DFT results

L12 CoPt3 by r²SCAN+D4 -> conventional cell volume (4 atoms) 57.52 Å³
MgIrIn in P42/mnm by r²SCAN -> volume of the unit cell 247.2 Å³, number of formula units Z 4
CuAu-I-type MnPd by PET-OMat-S (machine-learned potential) (remark: doubtful: it relaxed to a cell whose proportions differ from the given one's by over 8%) -> conventional cell volume 30.36 Å³, number of atoms in the cell 2, volume per atom 15.18 Å³
In8Se5S3 in P3m1 by PBE+D3(BJ) -> conventional cell volume 449.5 Å³, number of formula units Z 1, volume per atom 28.10 Å³